Simulation summary

Within r2SCAN, MnZn3Se4 (P-43m, #215) (600 K) is found to have a lattice thermal conductivity of 2.3 W/m·K, an isotope-pure lattice thermal conductivity (LTC) of 2.3 W/m·K, a lattice thermal conductivity at a grain size of 100 nm of 1.4 W/m·K, a lattice thermal diffusivity of 1.3 mm²/s, a volumetric heat capacity at constant volume of 1.74 MJ/(m³ K) and a specific-heat-weighted anharmonic phonon linewidth in percent of frequency of 5.2. Within r2SCAN+rVV10, tungsten sulfoselenide (P-3m1, #164) (300 K) is found to have a lattice thermal conductivity κL in the a direction of 81 W/m·K, a lattice thermal conductivity along the b axis of 81 W/m·K and a κ_lat (c axis) of 2.4 W/m·K. CaGeF6 (R-3, #148) (300 K) was studied in r2SCAN, where its lattice thermal conductivity κL in the a direction equals 1.5 W/m·K, its lattice thermal conductivity along the b axis equals 1.5 W/m·K and its κ_lat (c axis) equals 2.0 W/m·K. TbCsS2 (R-3m, #166) (600 K) was studied in r2SCAN+rVV10, where its lattice thermal conductivity κL in the a direction equals 2.0 W/m·K, its lattice thermal conductivity along the b axis equals 2.0 W/m·K and its κ_lat (c axis) equals 1.4 W/m·K. Within r2SCAN+U, VMnO3 (P-1, #2) (300 K) is found to have a lattice thermal conductivity of 8.0 W/m·K, an isotope-pure lattice thermal conductivity (LTC) of 8.0 W/m·K, a lattice thermal conductivity at a grain size of 100 nm of 5.3 W/m·K, a lattice thermal diffusivity of 2.7 mm²/s, a volumetric heat capacity at constant volume of 3.01 MJ/(m³ K) and a specific-heat-weighted anharmonic phonon linewidth in percent of frequency of 2.3. Within r2SCAN, Ga3SiCN3 (Pm, #6) (600 K) is found to have a lattice thermal conductivity of 52 W/m·K, an isotope-pure lattice thermal conductivity (LTC) of 54 W/m·K, a lattice thermal conductivity at a grain size of 100 nm of 19 W/m·K, a lattice thermal diffusivity of 16 mm²/s, a volumetric heat capacity at constant volume of 3.32 MJ/(m³ K) and a specific-heat-weighted anharmonic phonon linewidth in percent of frequency of 0.70. Within r2SCAN, Zn2Si2AsP3 (C2) (at 600 K) is found to have a lattice thermal conductivity of 10 W/m·K, an isotope-pure lattice thermal conductivity (LTC) of 10 W/m·K, a lattice thermal conductivity at a grain size of 100 nm of 4.3 W/m·K, a lattice thermal diffusivity of 5.1 mm²/s, a volumetric heat capacity at constant volume of 2.03 MJ/(m³ K) and a specific-heat-weighted anharmonic phonon linewidth in percent of frequency of 1.6. nickel trialuminide (Pnma, #62) (600 K) was studied in r2SCAN (remark: metallic, and in good metals electrons carry most of the heat; by r2SCAN, their part is 53 W/(m K) at 300 K; the lattice part leaves out scattering by electrons, so may be too high), where its lattice thermal conductivity κL in the a direction equals 2.8 W/m·K, its lattice thermal conductivity along the b axis equals 3.3 W/m·K and its κ_lat (c axis) equals 2.7 W/m·K. Within r2SCAN, WAl2O6 (P42/mnm, #136) (300 K) is found to have a lattice thermal conductivity κL in the a direction of 15 W/m·K, a lattice thermal conductivity along the b axis of 15 W/m·K and a κ_lat (c axis) of 12 W/m·K. Au4Ti (I4/m, #87) (300 K) was studied in r2SCAN (remark: metallic, and in good metals electrons carry most of the heat; the lattice part leaves out scattering by electrons, so may be too high), where its lattice thermal conductivity equals 2.5 W/m·K, its isotope-pure lattice thermal conductivity (LTC) equals 2.5 W/m·K, its lattice thermal conductivity at a grain size of 100 nm equals 2.0 W/m·K, its lattice thermal diffusivity equals 1.0 mm²/s, its volumetric heat capacity at constant volume equals 2.37 MJ/(m³ K) and its specific-heat-weighted anharmonic phonon linewidth in percent of frequency equals 2.2. Within r2SCAN+U, BaFe2P4O14 (C2/c, #15) (600 K) is found to have a lattice thermal conductivity κL in the a direction of 1.3 W/m·K, a lattice thermal conductivity along the b axis of 0.93 W/m·K and a κ_lat (c axis) of 1.2 W/m·K. Within r2SCAN, ABW-type AlRbSiO4 (300 K) is found to have a lattice thermal conductivity κL in the a direction of 1.0 W/m·K. olivine-type Mg2SiSe4 (300 K) was studied in r2SCAN, where its lattice thermal conductivity equals 2.8 W/m·K, its isotope-pure lattice thermal conductivity (LTC) equals 2.9 W/m·K, its lattice thermal conductivity at a grain size of 100 nm equals 2.0 W/m·K, its lattice thermal diffusivity equals 1.7 mm²/s, its volumetric heat capacity at constant volume equals 1.62 MJ/(m³ K) and its specific-heat-weighted anharmonic phonon linewidth in percent of frequency equals 2.1. Within r2SCAN, IrGaLaO6 (P-31c, #163) (600 K) is found to have a lattice thermal conductivity of 2.0 W/m·K, an isotope-pure lattice thermal conductivity (LTC) of 2.0 W/m·K, a lattice thermal conductivity at a grain size of 100 nm of 1.8 W/m·K, a lattice thermal diffusivity of 0.69 mm²/s, a volumetric heat capacity at constant volume of 2.90 MJ/(m³ K) and a specific-heat-weighted anharmonic phonon linewidth in percent of frequency of 5.3. calcite-type iron borate (R-3c, #167) (600 K) was studied in r2SCAN+U, where its lattice thermal conductivity κL in the a direction equals 8.3 W/m·K, its lattice thermal conductivity along the b axis equals 8.3 W/m·K and its κ_lat (c axis) equals 7.3 W/m·K. Within r2SCAN+rVV10, BaMnS2 (Cmcm) (at 300 K) is found to have a lattice thermal conductivity κL in the a direction of 2.1 W/m·K, a lattice thermal conductivity along the b axis of 1.4 W/m·K and a κ_lat (c axis) of 1.2 W/m·K.